formula; symmetry; functional; width of hyperbolic range [eV]; mean interband ε2 from 800 to 2500 nm
YMg2Cu2; P2_1/m; r2SCAN; 0.00; 35